Calculated properties

At the GGA-PBE level, InB3As4 (space group P-43m) shows a conventional cell volume (Z = 1) of 139.7 Å³.